With r2SCAN with HSE06 band edges, we obtain for H in an interstitial position in Ba$_{3}$Sn$_{2}$O$_{7}$ [I4/mmm] (defect formation energy minimized over growth conditions) a formation energy with Fermi level at valence band top (charge +1) of -1.60 eV and a formation energy with Fermi level at valence band top (charge -1) of 5.37 eV.
Calculations on interstitial Si in Al2Si2O7 [C2/c] (in the growth that favours it most) with r2SCAN with HSE06 band edges yield a formation energy with Fermi level at valence band top (charge +4) of -9.01 eV, a formation energy with Fermi level at valence band top (charge +2) of -2.84 eV, a formation energy with Fermi level at valence band top (charge +1) of 2.17 eV, a formation energy with Fermi level at valence band top (charge 0) of 6.17 eV, a formation energy with Fermi level at valence band top (charge -1) of 11.15 eV and a formation energy with Fermi level at valence band top (charge -2) of 17.01 eV.
Calculations on a native O interstitial in RbTmO$_{2}$ [R$\bar{3}$m] (defect formation energy minimized over growth conditions) with r2SCAN with HSE06 band edges yield a formation energy with Fermi level at valence band top (charge +2) of 1.62 eV, a formation energy with Fermi level at valence band top (charge +1) of 1.32 eV, a formation energy with Fermi level at valence band top (charge 0) of 2.27 eV, a formation energy with Fermi level at valence band top (charge -1) of 5.50 eV and a formation energy with Fermi level at valence band top (charge -2) of 8.75 eV.
With r2SCAN with HSE06 band edges, we obtain for H in an interstitial position in MgZnSeS [P3m1] (defect formation energy minimized over growth conditions) a formation energy with Fermi level at valence band top (charge +1) of -0.03 eV and a formation energy with Fermi level at valence band top (charge -1) of 3.81 eV.
With r2SCAN with HSE06 band edges, we obtain for a Rh-on-Sb antisite in Sr$_{2}$RhSbO$_{6}$ [P2$_{1}$/c] (defect formation energy minimized over growth conditions) (remark: further charges may be stable) a formation energy with Fermi level at valence band top (charge -1) of 1.74 eV and a formation energy with Fermi level at valence band top (charge -2) of 3.54 eV.
Calculations on a vacant F site in ThNF [R$\bar{3}$m] (defect formation energy minimized over growth conditions) with r2SCAN with HSE06 band edges yield a formation energy with Fermi level at valence band top (charge +1) of -1.64 eV and a formation energy with Fermi level at valence band top (charge -1) of 3.26 eV.
With r2SCAN+rVV10 with HSE06 band edges, we obtain for La at the Hf position in 1T-HfS$_{2}$ [P$\bar{3}$m1] (defect formation energy minimized over growth conditions) (remark: further charges may be stable) a formation energy with Fermi level at valence band top (charge +3) of 1.95 eV, a formation energy with Fermi level at valence band top (charge +2) of 2.58 eV, a formation energy with Fermi level at valence band top (charge +1) of 2.76 eV and a formation energy with Fermi level at valence band top (charge -1) of 2.74 eV.
Calculations on H in an interstitial position in Sr$_{2}$MgTeO$_{6}$ [C2/m] (defect formation energy minimized over growth conditions) with r2SCAN with HSE06 band edges (remark: further charges may be stable) yield a formation energy with Fermi level at valence band top (charge +1) of -1.31 eV and a formation energy with Fermi level at valence band top (charge -1) of 6.72 eV.
With r2SCAN with HSE06 band edges, we obtain for F on O's site in LaBiCu2O2Se2 [P4mm] (in the growth that favours it most) a formation energy with Fermi level at valence band top (charge 0) of 1.35 eV.
With r2SCAN with HSE06 band edges, we obtain for Cl at the S position in chalcopyrite CuBS$_{2}$ (defect formation energy minimized over growth conditions) a formation energy with Fermi level at valence band top (charge +1) of 0.59 eV and a formation energy with Fermi level at valence band top (charge -1) of 5.02 eV.
With r2SCAN with HSE06 band edges, we obtain for interstitial N in Ba4TiN4 [P-1] (in equilibrium with the phases into which the crystal would decompose) a formation energy with Fermi level at valence band top (charge +1) of 0.17 eV, a formation energy with Fermi level at valence band top (charge 0) of 0.72 eV, a formation energy with Fermi level at valence band top (charge -1) of 1.68 eV, a formation energy with Fermi level at valence band top (charge -2) of 4.23 eV and a formation energy with Fermi level at valence band top (charge -3) of 5.23 eV.
With r2SCAN with HSE06 band edges, we obtain for a Ga-on-Ta antisite in Sr$_{2}$GaTaO$_{6}$ [I4/m] (defect formation energy minimized over growth conditions) a formation energy with Fermi level at valence band top (charge -1) of 3.63 eV and a formation energy with Fermi level at valence band top (charge -2) of 4.85 eV.